First-principles data

LaLuB2O6 (P-1) (temperature: 300) was studied in r²SCAN, where its largest principal value of the lattice thermal conductivity tensor at 300 K calculated with the r²SCAN functional equals 1.22 W/(m K), its average LTC at 300 K excluding isotope scattering, from r2SCAN Boltzmann transport calculations equals 1.09 W/(m K), its r2SCAN BTE 4ph share of heat-carrying phonon scattering at T = 300 K equals 22.0 %, its thermal-conductivity-weighted median phonon mean free path at 300 K from r2SCAN BTE calculations equals 3.8 nm, its lattice thermal conductivity along the a axis at 300 K from the Boltzmann transport equation with r2SCAN equals 1.14 W/(m K) and its κ_lat,b (300 K, BTE, r2SCAN) equals 0.95 W/(m K).